| compound | symmetry | method | remark | result |
|---|---|---|---|---|
| P2/c LuTaO4(010) on I-42d SiO2(110) | - | r2SCAN+rVV10 with HSE06 band edges | - | valence offset (film less substrate) 0.53 eV; conduction offset (film less substrate) -1.59 eV |
| K3UBr6 | P21/c | r2SCAN+U | - | energy above hull 21 meV/atom; density 3.69 g/cm³ |
| Zn2La8Si | C2/m, No. 12 | DFT (r2SCAN) | - | bulk modulus 35 GPa |
| CuAl2Cr3Se8 | R3m | DFT (r2SCAN) | - | bulk modulus 79 GPa |
| non-crystalline Si18Se82 | - | r2SCAN+rVV10 | a learned potential made the glass | density 3.733 g/cm³; Young's modulus 11.042 GPa; mean coordination 2.360; mean bond length 2.318 Å; formation energy -0.180 eV/atom |
| TlCeMgS3 | Pnma | r2SCAN+rVV10 | - | mean Bader basin volume (Tl) 29.7 Å³; mean Bader basin volume (Ce) 20.6 Å³; mean Bader basin volume (Mg) 5.9 Å³; mean Bader basin volume (S) 30.6 Å³ |
| ZnHfS3O12 | R3c, No. 161 | DFT (r2SCAN) | - | density 3.56 g/cm³ |
| CoAm2S2O14Te2 | P-1, No. 2 | r2SCAN+U | - | distance to the next valence band of its spin 0.02 eV; distance to the valence top of the other spin 1.04 eV |